DFT results

1. PdAu4Sn in P-1: DFT-r2SCAN cell volume (Z = 1) 107.3 Å³